Computed values

Calculations on Cs3SbSe4 [Pnma] with r2SCAN+rVV10 yield an electron mass (along b) of 0.45 m_e, an electron mass (along c) of 1.1 m_e and an electron mass (along a) of 1.2 m_e.
With r2SCAN + SOC, we obtain for electron carriers in monoclinic CuCdAlTe3 [Cm, no. 8] a Seebeck coefficient at 900 K (doping 1e+18 per cm³) of -529 μV/K, a Seebeck coefficient at 900 K (doping 1e+19 per cm³) of -353 μV/K, a Seebeck coefficient at 900 K (doping 1e+20 per cm³) of -209 μV/K and a Seebeck coefficient at 900 K (doping 1e+21 per cm³) of -77 μV/K.
Calculations on Hf7TiO16 [P-1] with r2SCAN yield a vibrational free energy (50 K) of 69 meV/atom, a vibrational free energy (100 K) of 68 meV/atom, a vibrational free energy (200 K) of 59 meV/atom, a vibrational free energy (298 K) of 44 meV/atom, a vibrational free energy (600 K) of -39 meV/atom and a vibrational free energy (1000 K) of -204 meV/atom.
Calculations on trigonal SrMg5As4 [P-3m1, no. 164] with HLE17 yield a hole mass (harmonic mean over directions) of 0.300 m_e.
With PET-OMat-S (machine-learned potential), we obtain for tetragonal La3RhSe2 [I4/mmm, no. 139] a shear modulus (Hill average) of 28.39 GPa, a Young's modulus (Hill average) of 74.16 GPa, an elastic constant C11 of 86.75 GPa, an elastic constant C12 of 56.17 GPa, an elastic constant C13 of 36.93 GPa and an elastic constant C33 of 145.4 GPa.
Calculations on the tetragonal Ca5Ag4Zn(101) surface [P4/mmm, no. 123] (slab thickness = 10.7 Å) with HSEsol yield a work function of 3.22 eV.
Calculations on Pt2B(0001)/Hf(0001) with r2SCAN+rVV10 yield a work of separation of 4.70 J/m², a shortest distance across of 2.62 Å and a contact potential of 0.695 eV.
Calculations on cubic BaRu4As12 [Im-3, no. 204] with r2SCAN yield a mean Bader charge (Ba) of 1.30 e, a mean Bader charge (Ru) of -0.05 e and a mean Bader charge (As) of -0.09 e.
With r2SCAN, we obtain for tetragonal LaCoCuGe2 [I-4m2, no. 119] an absorption of a small sphere in water (400 to 700 nm) of 16 μm²/μm³ and an absorption of a small sphere in water (700 to 1350 nm) of 6.6 μm²/μm³.
With r2SCAN, we obtain for Zr3C4 [Immm] a density of states within about 0.2 eV of the Fermi level of 0.407 states/eV per atom.
With r2SCAN+U, we obtain for trigonal FrFeCr2O8 [P-3, no. 147] a distance to the next valence band of its spin of 0.00 eV.
With r2SCAN+rVV10, we obtain for amorphous (HfO2)0.67(ZrO2)0.231(La2O3)0.099 (remark: a learned potential made the glass; this method failed its lab check; its conductivities tend to be low) a Allen-Feldman thermal conductivity at 300 K of 0.806 W/(m K) and a thermal diffusivity at 300 K of 0.330 mm²/s.
Calculations on the tetragonal LaCu2GaGe(103) surface [P4/nmm, no. 129] with r2SCAN yield a surface energy of 1.23 J/m².
With PET-OMAD-S+D3(BJ) (machine-learned potential), we obtain for cubic Li3VTe4 [P-43m, no. 215] a lowest optical phonon at the zone centre (negative if imaginary) of -31.28 cm⁻¹.
With HSE06, we obtain for tetragonal SrEuTiO4 [I4mm, no. 107] a calculated band gap of 0.68 eV.
Calculations on antisite S on the Te sublattice in monoclinic LaCuTeS [P21/c, no. 14] (in the growth regime where the defect forms most readily) with r2SCAN with HSE06 band edges yield a formation energy with Fermi level at valence band top (charge 0) of 0.30 eV.
With r2SCAN, we obtain for Co2Pt [P-3m1] a density of states within about 0.2 eV of the Fermi level of 0.703 states/eV per atom, a mean Fermi velocity of 4.559 10⁵ m/s, a spin polarisation near the Fermi level of -57.40 % and a largest spin moment on one atom of 2.020 μB.
With r2SCAN+rVV10, we obtain for amorphous (SiO2)0.907(La2O3)0.093 (remark: a learned potential made the glass) a density of 3.02 g/cm³.
Calculations on orthorhombic Ca2AlGe [Amm2, no. 38] with r2SCAN yield a width of hyperbolic range of 0.41 eV and a mean interband ε2 from 800 to 2500 nm of 8.3.
With r2SCAN, we obtain for Cd replacing Cu (next to 4 Cu, 2 Fe and 8 Hf) in orthorhombic Hf4FeCu3 [Pmmm, no. 47] (site fraction 1/12) (remark: doubtful: the cells may differ in a second way, such as a distortion that only some of them made, so their differences needn't come from the stated change) a lattice constant a of 3.117 Å, a lattice constant b of 4.537 Å, a lattice constant c of 9.381 Å and a mean distance from the doped site to its 14 nearest neighbours of 3.004 Å.
Calculations on Mn in dilute solid solution in hexagonal Cu3Sn [P63/mmc, no. 194] with r2SCAN (remark: it replaces Cu; with a chemical potential of 0.0 eV for the replaced atom) yield a heat of solution from its element of 0.02 eV.
Calculations on orthorhombic GeSiO4 [Cmmm, no. 65] (+2% (001) biaxial strain) with GAM yield an energy relative to the unstrained cell of 5.996 meV/atom and a mean in-plane stress, positive in tension of 5.577 GPa.
Calculations on Chevrel-phase SrMo6S8 with PBEsol yield a density of states within about 0.4 eV of the Fermi level of 0.536 states/eV per atom.
Calculations on triclinic NaBi2Cl7 [P-1, no. 2] with r2SCAN shifted to the HSE06 gap + SOC yield a refractive index at long wavelengths of 2.09, an electronic permittivity of 4.36, a refractive index at 589 nm of 2.20, a birefringence at long wavelengths of 0.031, a birefringence at 589 nm of 0.039 and a Abbe number of 13.
With r2SCAN+rVV10 shifted to the HSE06 gap, we obtain for monoclinic Cs2SrSn2Se4 [C2/m, no. 12] a refractive index at long wavelengths of 2.66, an electronic permittivity of 7.06, a refractive index at 589 nm of 3.49, a birefringence at long wavelengths of 0.509, a birefringence at 589 nm of 2.420 and an onset of direct absorption at 1 per μm of 1.41 eV.
Calculations on rhombohedral V12AlGaN2 [R-3, no. 148] with PBEsol yield a density of states within about 0.4 eV of the Fermi level of 0.977 states/eV per atom and an energy of mixing from V6GaN and V6AlN in the R-3 structure of -0.790 meV/atom.
With r2SCAN, we obtain for tetragonal LiCe2Ir4Si3 [P-4m2, no. 115] a states at the Fermi level per eV per atom of its element (Ce 5d) of 0.76, a states at the Fermi level per eV per atom of its element (Ce 4f) of 2.30, a states at the Fermi level per eV per atom of its element (Ir 5d) of 0.39 and a states at the Fermi level per eV per atom of its element (Si 3p) of 0.47.
Calculations on orthorhombic Rb2LiAs [Cmcm, no. 63] with r2SCAN+rVV10 yield an energy above hull of 0.0 meV/atom, a cohesive energy of 2.16 eV/atom and a density of 3.17 g/cm³.
With r2SCAN, we obtain for orthorhombic GdNiAl4 [Cmcm, no. 63] a states at the Fermi level per eV per atom of its element (Gd 5d) of 0.50, a states at the Fermi level per eV per atom of its element (Gd 4f) of 0.044, a states at the Fermi level per eV per atom of its element (Ni 3d) of 0.26 and a states at the Fermi level per eV per atom of its element (Al 3p) of 0.22.
With r2SCAN, we obtain for orthorhombic SrCaPb2O6 [Pmc21, no. 26] a calculated band gap of 1.11 eV.
With r2SCAN, we obtain for trigonal BTGS [P321, no. 150] a density of 5.48 g/cm³, an energy above competing phases of -23 meV/atom and a cohesive energy of 6.03 eV/atom.
With r2SCAN, we obtain for orthorhombic Ti2Rh3Ir3 [Pmmm, no. 47] an elastic constant (C11) of 435 GPa, an elastic constant (C12) of 220 GPa, an elastic constant (C13) of 202 GPa, an elastic constant (C22) of 421 GPa, an elastic constant (C23) of 214 GPa and an elastic constant (C33) of 440 GPa.